{"compound": "SrAl2O4", "space_group": "P21", "system": "O vacancy, site 2a at 0.34 0.5 0.33", "method": "r²SCAN with HSE06 band edges", "remark": "further charges may be stable", "zero-phonon line (ZPL) for electron capture at q = +1 [eV]": 3.01, "Franck–Condon shift for electron capture at charge +1 [eV]": 1.41, "average phonon energy for electron capture in charge state +1 [meV]": 57, "lower bound to the Huang-Rhys S factor for electron capture at a centre in charge state +1": 24.6, "classical barrier for nonradiative electron capture in the +1 charge state [eV]": 0.45, "Eem (radiative e⁻ capture, initial charge +1) [eV]": 1.60}